DFT results

Compound	Symmetry	System	Theory	Remark	Solution energy E_sol at solute saturation [eV]	Solute relaxation volume [Å³ per solute atom]
Zr-In compound ZrIn3	I4/mmm	dilute Cu solute	DFT (r2SCAN)	it replaces In	0.91	-8.3